First-principles data

| compound | space group | theory | remark | ΔE_mix vs. Fm-3m Sr and Fm-3m La [meV per atom] |
|---|---|---|---|---|
| tetragonal LaSr | P4/mmm, tetragonal | r2SCAN meta-GGA | doubtful: it includes the strain energy of another functional's geometry | 198.7 |